First-principles data

Crystal; Space group; Method; Cell volume [Å³]; Number of formula units Z
wurtzite magnesium telluride; P6₃mc, no. 186; SevenNet-0 (machine-learned potential); 138.3; 2